At the r2SCAN+rVV10 with HSE06 band edges level, samarium at the hafnium position in 1T-HfSe2 (in the growth that favours it most) shows a midgap formation energy of 0.84 eV.
At the r2SCAN+rVV10 with HSE06 band edges level, thulium at the cadmium position in Ag1 Cd2 Ga1 Se4 (space group #121) (in the growth that favours it most) shows a midgap formation energy of 1.06 eV.